DFT results

DFT-r2SCAN gives Rb2Pu3MoO12 (C2) a cell volume per atom of 18.0 Å³ per atom.

DFT-r2SCAN predicts that double perovskite Ca2GdTaO6 has a cell volume per atom of 13.3 Å³ per atom.